Computed values

At the r2SCAN+rVV10 level, BaAuTe<sub>2</sub> (space group I-42d) shows an imaginary part of the interband dielectric function at 0.5 eV of 15, an imaginary part of the interband dielectric function at 0.75 eV of 3.0, an imaginary part of the interband dielectric function at 1 eV of 2.0, an imaginary part of the interband dielectric function at 1.25 eV of 3.1, an imaginary part of the interband dielectric function at 1.5 eV of 11 and an imaginary part of the interband dielectric function at 2 eV of 5.2.
According to r2SCAN, Nb<sub>6</sub>FeAl<sub>2</sub> (space group P-62m) has an imaginary part of the interband dielectric function at 3 eV of 21 and an imaginary part of the interband dielectric function at 5 eV of 12.
At the r2SCAN+rVV10 level, Cs<sub>4</sub>RbCa<sub>3</sub>Br<sub>12</sub> (space group Im-3m) shows an imaginary part of the interband dielectric function at 0.5 eV of 0.35, an imaginary part of the interband dielectric function at 0.75 eV of 0.11, an imaginary part of the interband dielectric function at 1 eV of 0.23, an imaginary part of the interband dielectric function at 1.25 eV of 0.03, an imaginary part of the interband dielectric function at 1.5 eV of 0.02 and an imaginary part of the interband dielectric function at 2 eV of 0.00.
According to r2SCAN, Sc2O2Te (space group P63/mmc) has an imaginary part of the interband dielectric function at 3 eV of 6.0 and an imaginary part of the interband dielectric function at 5 eV of 8.3.
At the r2SCAN level, SrCuSn (space group P-6m2) shows an imaginary part of the interband dielectric function at 0.5 eV of 9.0, an imaginary part of the interband dielectric function at 0.75 eV of 18, an imaginary part of the interband dielectric function at 1 eV of 16, an imaginary part of the interband dielectric function at 1.25 eV of 5.3, an imaginary part of the interband dielectric function at 1.5 eV of 6.1 and an imaginary part of the interband dielectric function at 2 eV of 16.
According to r2SCAN, NbW<sub>3</sub>Mo<sub>8</sub> (space group Cmmm) has an imaginary part of the interband dielectric function at 0.5 eV of 25, an imaginary part of the interband dielectric function at 0.75 eV of 23, an imaginary part of the interband dielectric function at 1 eV of 23, an imaginary part of the interband dielectric function at 1.25 eV of 23, an imaginary part of the interband dielectric function at 1.5 eV of 28 and an imaginary part of the interband dielectric function at 2 eV of 29.
According to r2SCAN, La2Cu3SnGe4 (space group P-4m2) has an imaginary part of the interband dielectric function at 3 eV of 16 and an imaginary part of the interband dielectric function at 5 eV of 9.3.
According to r2SCAN, WRh<sub>2</sub>Pt<sub>2</sub> (space group C2/m) has an imaginary part of the interband dielectric function at 3 eV of 25 and an imaginary part of the interband dielectric function at 5 eV of 7.3.
At the r2SCAN level, Ti<sub>3</sub>SiC (space group Pnma) shows an imaginary part of the interband dielectric function at 3 eV of 14 and an imaginary part of the interband dielectric function at 5 eV of 10.
At the r2SCAN level, Sc2Hf5Zr4 (space group C2/m) shows an imaginary part of the interband dielectric function at 3 eV of 13 and an imaginary part of the interband dielectric function at 5 eV of 7.4.
At the r2SCAN+rVV10 level, ZrInBi<sub>2</sub> (space group P4/mmm) shows an imaginary part of the interband dielectric function at 3 eV of 15 and an imaginary part of the interband dielectric function at 5 eV of 9.6.
At the r2SCAN level, Ca<sub>2</sub>CuAu (space group P2<sub>1</sub>/m) shows an imaginary part of the interband dielectric function at 3 eV of 5.5 and an imaginary part of the interband dielectric function at 5 eV of 3.3.
At the r2SCAN level, RbAu<sub>2</sub>In<sub>2</sub> (space group C2/m) shows an imaginary part of the interband dielectric function at 3 eV of 7.6 and an imaginary part of the interband dielectric function at 5 eV of 3.5.
According to r2SCAN, InGaSn<sub>5</sub> (space group P4/mmm) has an imaginary part of the interband dielectric function at 0.5 eV of 218, an imaginary part of the interband dielectric function at 0.75 eV of 112, an imaginary part of the interband dielectric function at 1 eV of 78, an imaginary part of the interband dielectric function at 1.25 eV of 57, an imaginary part of the interband dielectric function at 1.5 eV of 50 and an imaginary part of the interband dielectric function at 2 eV of 25.
At the r2SCAN level, TbPtGa (space group Pnma) shows an imaginary part of the interband dielectric function at 0.5 eV of 69, an imaginary part of the interband dielectric function at 0.75 eV of 60, an imaginary part of the interband dielectric function at 1 eV of 42, an imaginary part of the interband dielectric function at 1.25 eV of 26, an imaginary part of the interband dielectric function at 1.5 eV of 16 and an imaginary part of the interband dielectric function at 2 eV of 13.
At the r2SCAN level, Y<sub>4</sub>Ga<sub>12</sub>Al (space group Im-3m) shows an imaginary part of the interband dielectric function at 3 eV of 15 and an imaginary part of the interband dielectric function at 5 eV of 6.7.
At the r2SCAN level, ScCu<sub>5</sub>Ga<sub>7</sub> (space group Imm2) shows an imaginary part of the interband dielectric function at 3 eV of 18 and an imaginary part of the interband dielectric function at 5 eV of 7.2.
At the r2SCAN level, LuB<sub>2</sub>C (space group Pbam) shows an imaginary part of the interband dielectric function at 0.5 eV of 33, an imaginary part of the interband dielectric function at 0.75 eV of 21, an imaginary part of the interband dielectric function at 1 eV of 13, an imaginary part of the interband dielectric function at 1.25 eV of 13, an imaginary part of the interband dielectric function at 1.5 eV of 11 and an imaginary part of the interband dielectric function at 2 eV of 8.6.
According to r2SCAN, PtAgSn<sub>2</sub> (space group P-3m1) has an imaginary part of the interband dielectric function at 0.5 eV of 41, an imaginary part of the interband dielectric function at 0.75 eV of 51, an imaginary part of the interband dielectric function at 1 eV of 42, an imaginary part of the interband dielectric function at 1.25 eV of 30, an imaginary part of the interband dielectric function at 1.5 eV of 30 and an imaginary part of the interband dielectric function at 2 eV of 19.
According to r2SCAN, Ta3PtN (space group P21/m) has an imaginary part of the interband dielectric function at 0.5 eV of 72, an imaginary part of the interband dielectric function at 0.75 eV of 46, an imaginary part of the interband dielectric function at 1 eV of 32, an imaginary part of the interband dielectric function at 1.25 eV of 26, an imaginary part of the interband dielectric function at 1.5 eV of 27 and an imaginary part of the interband dielectric function at 2 eV of 20.
According to r2SCAN, La<sub>2</sub>RhAg (space group R3m) has an imaginary part of the interband dielectric function at 3 eV of 14 and an imaginary part of the interband dielectric function at 5 eV of 6.1.
At the r2SCAN level, UOs<sub>2</sub>Si<sub>2</sub> (space group I4/mmm) shows an imaginary part of the interband dielectric function at 3 eV of 14 and an imaginary part of the interband dielectric function at 5 eV of 9.4.
At the r2SCAN level, HfTiAsP (space group P-6m2) shows an imaginary part of the interband dielectric function at 3 eV of 12 and an imaginary part of the interband dielectric function at 5 eV of 8.9.
According to r2SCAN, HfTi<sub>2</sub>NiCu<sub>2</sub>Al<sub>3</sub> (space group Amm2) has an imaginary part of the interband dielectric function at 0.5 eV of 49, an imaginary part of the interband dielectric function at 0.75 eV of 60, an imaginary part of the interband dielectric function at 1 eV of 46, an imaginary part of the interband dielectric function at 1.25 eV of 31, an imaginary part of the interband dielectric function at 1.5 eV of 28 and an imaginary part of the interband dielectric function at 2 eV of 22.